Calculated properties

Compound  Symmetry  Functional  Total spin moment [μB per formula unit]
CrRu3  P63/mmc, hexagonal  r²SCAN  0.8